| formula | space group | case | theory | remark | result |
|---|---|---|---|---|---|
| AuH5K2 | I4mm | - | r2SCAN shifted to the HSE06 gap | - | calculated absorption threshold measured from the band-gap energy 0.09 eV; optical absorption edge at 10 μm⁻¹ (direct transitions only) 4.08 eV; optical absorption coefficient for vertical transitions at a wavelength of 589 nm 0.00 per μm; limiting efficiency of a 0.5-micrometre-thick solar cell based on the direct absorption spectrum 10.1 % |
| RuWO5 | Amm2 | +0.75% biaxial strain in the (100) plane | DFT-r2SCAN | - | maximum first-shell Ru–neighbour separation r_max 2.116 Å; strain perpendicular to the (100) plane -0.084 % |
| Sc2SiZn | P21/m | - | DFT-r2SCAN | - | shortest Zn–Si bond length 2.46 Å; shortest Sc–Si bond length 2.81 Å |
| Fm-3m Au(100) on R-3m SrCN2(01-12), fit 2 | - | - | r2SCAN+rVV10 | - | minimum distance across the interface d_min 2.35 Å; interfacial dipole 1.42 eV |
| Ag3CrS8Ti3 | R-3m | - | DFT-r2SCAN | - | worst-axis resistivity scaling figure of merit ρ0 × λ 398 ×10⁻¹⁶ Ω m²; spin polarization of the current -100 % |
| Ti3FeAl3Si2 | P-62m | - | DFT-r2SCAN | - | DOS at EF 0.58 per eV per atom |
| Sr2Pd2Ga3 | C2/m | - | DFT-r2SCAN | - | reflectance (λ = 450 nm) 49 %; reflectance (λ = 550 nm) 51 %; reflectance (λ = 633 nm) 54 %; reflectance (λ = 650 nm) 55 % |
| Co2NbW | R3m | - | DFT-r2SCAN | the magnetic order is undecided | maximum atomic magnetic moment μ_max 1.87 μ_B; Js 0.29 T; magnitude of the spin polarisation of the Fermi-level density of states 3 %; energy gain of the FM state over the most stable alternative spin configuration -6 meV per magnetic atom |
| Co2In2PtSc5 | P4/mbm | - | DFT-r2SCAN | - | T_MFA 293 K; Curie–Weiss temperature 293 K |
| Na2O (sodium oxide) | Fm-3m | CB electrons | r2SCAN + spin-orbit coupling | - | maximum power factor per unit relaxation time (PF/τ) at room temperature 2.5 ×10¹⁰ W/(m K² s); maximum power factor per unit relaxation time (PF/τ) at 600 K 6.9 ×10¹⁰ W/(m K² s); maximum power factor per unit relaxation time (PF/τ) at 900 K 13 ×10¹⁰ W/(m K² s) |
| AgPt2Ta | I4/mmm | - | DFT-r2SCAN | - | electron-phonon resistivity at 300 K 35 μΩ cm |
| Hf3O | R-3c | - | DFT-r2SCAN | - | number of 5d electrons per hafnium atom in filled states 2.9; occupied Hf 5d band center relative to the Fermi level -2.04 eV; number of 2p electrons per oxygen atom in filled states 4.8; occupied O 2p band center relative to the Fermi level -7.65 eV |
| AgZnGa | P3m1 | - | DFT-r2SCAN | - | elastic shear modulus 15 GPa; tensile modulus 42 GPa |
| BaCdMgPd | R3m | - | DFT-HSE06 | - | C13 16.59 GPa; C33 48.02 GPa; C44 9.70 GPa; isotropic Poisson ratio (VRH) 0.322; polycrystalline longitudinal sound velocity 3.073 km s⁻¹; polycrystalline transverse sound velocity 1.574 km s⁻¹ |
| Ba2MgB6O12 | R-3 | Mg vacancy, in the growth that favours it most | r2SCAN with HSE06 band edges | - | formation energy E_f of the defect with charge +2 for a Fermi level at the top of the valence band 4.60 eV; formation energy E_f of the defect with charge +1 for a Fermi level at the top of the valence band 5.22 eV; formation energy E_f of the defect with charge -1 for a Fermi level at the top of the valence band 6.82 eV; formation energy E_f of the defect with charge -2 for a Fermi level at the top of the valence band 9.17 eV |
| InMoZr6 | R-3 | - | DFT-r2SCAN | - | number of 4d electrons per zirconium atom in filled states 3.1; occupied Zr 4d band center relative to the Fermi level -1.50 eV; number of 4d electrons per molybdenum atom in filled states 5.4; occupied Mo 4d band center relative to the Fermi level -1.56 eV; number of 5s electrons per indium atom in filled states 1.1; occupied In 5s band center relative to the Fermi level -6.24 eV |